crystal & space group & method & result \\
\hline
TiNiAl$_2$ & I4/mmm, tetragonal & MACE-MPA-0 (machine-learned potential) & volume of the unit cell (Z = 2) 110.2 Å³ \\
Zr3C2As2 & R-3m & r2SCAN & volume of the unit cell (hexagonal axes, Z = 3) 331.8 Å³ \\